{"formula": "SrCu2O3", "sg": "Cmmm", "case": "at T = 600 K", "xc": "DFT (r2SCAN)", "phonon frequency at 50% of cumulative κ_lat (grain size 100 nm) [cm-1]": 98, "phonon frequency at 90% of cumulative κ_lat (grain size 100 nm) [cm-1]": 275}
{"formula": "Li3RuO4", "sg": "P2/c", "case": "at T = 300 K", "xc": "DFT (r2SCAN)", "phonon frequency at 50% of cumulative κ_lat (grain size 100 nm) [cm-1]": 91, "phonon frequency at 90% of cumulative κ_lat (grain size 100 nm) [cm-1]": 387}
{"formula": "Na2AlSi3O8(OH)", "sg": "P-1", "case": "at 300 K", "xc": "DFT (r2SCAN)", "phonon frequency at 50% of cumulative κ_lat (grain size 100 nm) [cm-1]": 72, "phonon frequency at 90% of cumulative κ_lat (grain size 100 nm) [cm-1]": 428}
{"formula": "NiSO4", "sg": "Pmn2_1", "case": "at T = 300 K", "xc": "r2SCAN+U", "phonon frequency at 50% of cumulative κ_lat (grain size 100 nm) [cm-1]": 95, "phonon frequency at 90% of cumulative κ_lat (grain size 100 nm) [cm-1]": 193}
{"formula": "NaBe4SbO7", "sg": "P63mc", "case": "at 300 K", "xc": "DFT (r2SCAN)", "phonon frequency at 50% of cumulative κ_lat (grain size 100 nm) [cm-1]": 174, "phonon frequency at 90% of cumulative κ_lat (grain size 100 nm) [cm-1]": 491}